Cs2 S3 Ti1 [No. 63] by the Wannier-Mott model (on r²SCAN's masses and permittivity) → Wannier–Mott exciton Rydberg energy Ry* 0.360 eV, Wannier-Mott exciton radius 4.3 Å
cubic CsPbF3 [Pm-3m] by the Wannier-Mott model (on r²SCAN's masses and permittivity) → Wannier–Mott exciton Rydberg energy Ry* 0.342 eV, Wannier-Mott exciton radius 7.5 Å
Ba2 O6 Po1 Ti1 [No. 225] by the Wannier-Mott model (on r²SCAN's masses and permittivity) → Wannier–Mott exciton Rydberg energy Ry* 0.111 eV, Wannier-Mott exciton radius 10.9 Å